Simulation summary

Formula  Space group  Theory  CIELAB lightness L*  Color coordinate a*  b*  C*
La6CO3N2  No. 12  DFT-r2SCAN  42  5  -7  9